Simulation summary

With r2SCAN+D3(BJ), we obtain for cubic SiS$_2$ (Pa-3, No. 205) a volume of the conventional unit cell of 184.3 Å³, a number of formula units Z of 4 and a volume per atom of 15.36 Å³.

Calculations on rhombohedral GaAl$_6$As$_5$Sb$_2$ (R3m, No. 160) with PET-MAD-S 1.6 (machine-learned potential) yield a volume of the conventional unit cell (hexagonal axes, Z = 3) of 1038 Å³.